First-principles data

With r2SCAN+rVV10, we obtain for C13H13ClN2OS (P-1) an energy separation ΔE to the next valence band of 0.00 eV.

Calculations on BaPo(BO3)2 (R-3) with r2SCAN yield an energy separation ΔE to the next valence band of 0.78 eV.

Calculations on thallium silver hafnium telluride (Tl2Ag2HfTe4) (C2/m) with r2SCAN+rVV10 yield an energy separation ΔE to the next valence band of 0.17 eV.

Calculations on Na4GaIr3S8 (R-3m) with r2SCAN yield an energy separation ΔE to the next valence band of 0.16 eV.

Calculations on nalipoite (NaLi2PO4) with r2SCAN yield an energy separation ΔE to the next valence band of 0.00 eV.

With r2SCAN, we obtain for Ba3Y2O5Cl2 (I4/mmm) an energy separation ΔE to the next valence band of 0.00 eV.

Calculations on double perovskite Sr2YBiO6 with r2SCAN yield an energy separation ΔE to the next valence band of 0.00 eV.

With r2SCAN, we obtain for sodium yttrium borohydride (NaY(BH4)4) (C222_1) an energy separation ΔE to the next valence band of 0.00 eV.

Calculations on Ba4Te3Br2 (C2/m) with r2SCAN+rVV10 yield an energy separation ΔE to the next valence band of 0.01 eV.

With r2SCAN+rVV10, we obtain for TiHSeCl (R3m) an energy separation ΔE to the next valence band of 0.54 eV.

Calculations on holmium indium tin chloride (HoInSnCl6) (P312) with r2SCAN+rVV10 yield an energy separation ΔE to the next valence band of 0.92 eV.

Calculations on BiCd2SbO6 (R3) with r2SCAN yield an energy separation ΔE to the next valence band of 0.84 eV.

Calculations on KSb(NO3)F3 (Pbca) with r2SCAN yield an energy separation ΔE to the next valence band of 0.00 eV.

With r2SCAN, we obtain for ordered Rb0.5K0.5N3 (I422) an energy separation ΔE to the next valence band of 0.22 eV.

With r2SCAN, we obtain for lithium cadmium scandium chloride (LiCdScCl6) (P-31c) an energy separation ΔE to the next valence band of 0.00 eV.

With r2SCAN, we obtain for Lu15ScO24 (C2) an energy separation ΔE to the next valence band of 0.00 eV.

Calculations on ordered GaTe0.25Se0.75 (P6_3mc) with r2SCAN+rVV10 yield an energy separation ΔE to the next valence band of 0.00 eV.

With r2SCAN, we obtain for lithium hexafluorogermanate (Li2GeF6) (P4_2/mnm) an energy separation ΔE to the next valence band of 0.06 eV.

Calculations on Lu(SeO3)F (P2_1/m) with r2SCAN yield an energy separation ΔE to the next valence band of 0.00 eV.

Calculations on C8H13I2NO (P21) with r2SCAN+rVV10 yield an energy separation ΔE to the next valence band of 0.00 eV.

With r2SCAN, we obtain for SnSb2O6 (P-31m) an energy separation ΔE to the next valence band of 2.26 eV.

Calculations on KH2PO3S (Cm) with r2SCAN yield an energy separation ΔE to the next valence band of 0.00 eV.

Calculations on Na2AlF5 (Cmcm) with r2SCAN yield an energy separation ΔE to the next valence band of 0.00 eV.

Calculations on C7H10CuF6NS2 (C2/c) with r2SCAN+rVV10 yield an energy separation ΔE to the next valence band of 0.00 eV.

Calculations on Na3TaSeS3 (R3m) with r2SCAN+rVV10 yield an energy separation ΔE to the next valence band of 0.00 eV.

With r2SCAN+rVV10, we obtain for magnesium arsenide (MgAs2) (P2_1/c) an energy separation ΔE to the next valence band of 0.00 eV.

Calculations on barium silver copper sulfide (BaAgCuS2) (Cmme) with r2SCAN yield an energy separation ΔE to the next valence band of 0.73 eV.

With r2SCAN+rVV10, we obtain for C10H12Cl2N4O2Zn (P-1) an energy separation ΔE to the next valence band of 0.00 eV.

With r2SCAN, we obtain for Ru2Sb2O7 (Fd-3m) an energy separation ΔE to the next valence band of 0.00 eV.

Calculations on Ta3TeI7 (P63mc) with r2SCAN+rVV10 yield an energy separation ΔE to the next valence band of 0.00 eV.

Calculations on Rb3Pb2Br3Cl4 (Imm2) with r2SCAN+rVV10 yield an energy separation ΔE to the next valence band of 0.18 eV.

Calculations on Ba2AsAt (R-3m) with r2SCAN+rVV10 yield an energy separation ΔE to the next valence band of 0.00 eV.